According to DFT-PBEsol, Fe3PtNi2 [P3m1] (remark: another spin order may be lower) has a total magnetic moment of 9.59 μB/formula unit.
According to vdW-DF-cx, Li(NH3)Cl [Cmc21] has a total magnetic moment of 0.00 μB/formula unit.